Simulation summary

When K2LiTiAs2 in Ibam is calculated with r²SCAN+rVV10, the quadrupole coupling size (Li) is 0.100 MHz, the highest NQR line (Li) is 0.058 MHz, the field gradient Vzz (Ti) is -3.82 ×10²¹ V/m², the field gradient's asymmetry (Ti) is 0.69, the quadrupole coupling size (Ti) is 22.8 MHz and the highest NQR line (Ti) is 4.64 MHz.

We ran r²SCAN+U+rVV10 on rhombohedral NiMn3O8 in R-3m and found that its quadrupole coupling size (Mn) is 20.0 MHz and its highest NQR line (Mn) is 6.00 MHz.

When monoclinic C6H4B2Cl6N2Se in C2/c is calculated with r²SCAN+rVV10, the quadrupole coupling size (N) is 1.59 MHz, the highest NQR line (N) is 1.20 MHz, the field gradient Vzz (Se) is -47.1 ×10²¹ V/m² and the field gradient's asymmetry (Se) is 0.93.

We ran r²SCAN+U+rVV10 on triclinic RbMnSn2I8 in P-1 and found that its quadrupole coupling size (Mn) is 23.3 MHz and its highest NQR line (Mn) is 6.35 MHz.

When tetragonal MoCrPt6 in P4/mmm is calculated with DFT-r2SCAN, the quadrupole coupling size (Cr) is 5.62 MHz and the highest NQR line (Cr) is 2.81 MHz.

We ran DFT-r2SCAN on BaCuO2Br in Cmcm and found that its quadrupole coupling size (Cu) is 71.7 MHz, its highest NQR line (Cu) is 36.0 MHz, its field gradient Vzz (O) is -11.4 ×10²¹ V/m², its field gradient's asymmetry (O) is 0.08, its quadrupole coupling size (O) is 7.06 MHz and its highest NQR line (O) is 2.12 MHz.

When orthorhombic SrAuInGa2 in Imm2 is calculated with DFT-r2SCAN, the quadrupole coupling size (In) is 167 MHz and the highest NQR line (In) is 27.8 MHz.

When hexagonal CrMnGaC in P63mc is calculated with DFT-r2SCAN, the quadrupole coupling size (Mn) is 8.65 MHz, the highest NQR line (Mn) is 2.60 MHz, the field gradient Vzz (Ga) is -12.2 ×10²¹ V/m², the field gradient's asymmetry (Ga) is 0.00, the quadrupole coupling size (Ga) is 50.4 MHz and the highest NQR line (Ga) is 25.2 MHz.

When tetragonal Ba2PdGa3Sn4 in P-4m2 is calculated with DFT-r2SCAN, the quadrupole coupling size (Pd) is 49.4 MHz and the highest NQR line (Pd) is 14.8 MHz.

When TiNb4Zn in P4/mmm is calculated with DFT-r2SCAN, the quadrupole coupling size (Zn) is 4.86 MHz and the highest NQR line (Zn) is 1.46 MHz.

When orthorhombic BaNi2Al3 in Cmcm is calculated with DFT-r2SCAN, the quadrupole coupling size (Ni) is 8.04 MHz and the highest NQR line (Ni) is 4.31 MHz.

We ran DFT-r2SCAN on hexagonal ordered HfSb0.25As0.25P0.5 in P-6m2 and found that its quadrupole coupling size (As) is 9.47 MHz, its highest NQR line (As) is 4.73 MHz, its field gradient Vzz (P) is 0.52 ×10²¹ V/m² and its field gradient's asymmetry (P) is 0.00.

When orthorhombic BaCuScTe2S in Cmcm is calculated with r²SCAN+rVV10, the quadrupole coupling size (Cu) is 8.37 MHz, the highest NQR line (Cu) is 4.25 MHz, the field gradient Vzz (Sc) is 0.60 ×10²¹ V/m², the field gradient's asymmetry (Sc) is 0.70, the quadrupole coupling size (Sc) is 3.22 MHz and the highest NQR line (Sc) is 0.653 MHz.

When CrTiGeO6 in P42nm is calculated with r²SCAN+U, the quadrupole coupling size (Ti) is 13.9 MHz, the highest NQR line (Ti) is 2.99 MHz, the field gradient Vzz (Ge) is -1.77 ×10²¹ V/m², the field gradient's asymmetry (Ge) is 0.04, the quadrupole coupling size (Ge) is 8.40 MHz and the highest NQR line (Ge) is 1.40 MHz.

We ran DFT-r2SCAN on tetragonal V2Os2Al in I4/mmm and found that its quadrupole coupling size (Al) is 1.76 MHz and its highest NQR line (Al) is 0.529 MHz.

We ran DFT-r2SCAN on Ac2CdZrO6 in P21/c and found that its quadrupole coupling size (Zr) is 8.40 MHz and its highest NQR line (Zr) is 2.36 MHz.